formula, space group, method, remark, result
lead cadmium tin sulfide (Pb3CdSnS5), R3m, MACE-MPA-0 (machine-learned potential), -, "volume of the conventional unit cell (hexagonal axes, Z = 3) 758.8 Å³"
claudetite (As2O3), P21/c, revPBE, it relaxed far from the starting structure, volume of the conventional unit cell (20 atoms) 510.8 Å³
PrPd3S4, Pm-3n, DFT (r2SCAN), -, volume of the conventional unit cell (16 atoms) 308.0 Å³; volume per atom 19.25 Å³
scandium vanadium oxide (Sc4V2O9), P-3c1, r2SCAN+U, -, volume of the conventional unit cell 335.7 Å³; number of formula units Z 2
Sr2Cu2FeAlO7, Ima2, r2SCAN+U, -, volume of the conventional unit cell 643.8 Å³; number of formula units Z 4; volume per atom 12.38 Å³
BaHF (barium fluorohydride), F-43m, DFT-PBEsol, -, volume of the conventional unit cell (Z = 4) 239.0 Å³; volume per atom 19.91 Å³
LiSm3SiTe3S4, P63, DFT (r2SCAN), -, volume of the conventional unit cell 595.4 Å³; number of atoms in the cell 24; volume per atom 24.81 Å³
ZnSiSb2, P4/mmm, MACE-MPA-0 (machine-learned potential), doubtful: it relaxed to a cell whose proportions differ from the given one's by over 8%, volume of the conventional unit cell 87.36 Å³; number of atoms in the cell 4
fergusonite YNbO4, C2/c, DFT (r2SCAN), -, volume of the conventional unit cell 295.4 Å³; number of atoms in the cell 24
CeRu4Sb12, Im-3, r2SCAN+D4, -, volume of the conventional unit cell 803.1 Å³; number of atoms in the cell 34
Zr2AsP3S12, Pm, DFT-PBE, -, volume of the conventional unit cell (Z = 1) 472.0 Å³; volume per atom 26.22 Å³
InAlAsBi, Pmm2, PET-MAD-S 1.6 (machine-learned potential), -, volume of the conventional unit cell (Z = 1) 120.1 Å³
magnesium lead tin selenide (MgPbSnSe3), P3m1, SevenNet-0 (machine-learned potential), -, volume of the conventional unit cell 157.7 Å³; number of atoms in the cell 6
CuS2 (copper disulphide), P-3, DFT (r2SCAN), -, volume of the conventional unit cell (18 atoms) 388.8 Å³; volume per atom 21.60 Å³
VWO4, Pmn21, DFT-PBEsol, -, volume of the conventional unit cell 133.9 Å³; number of formula units Z 2
Ag2PbSe2O8, R-3m, r2SCAN-L, -, "volume of the conventional unit cell (hexagonal axes, 39 atoms) 547.6 Å³; volume per atom 14.04 Å³"